Simulation summary

Sr2CaMoO6 [No. 14] was studied in r²SCAN+rVV10, where its total magnetic moment per formula unit equals 0.00 μB.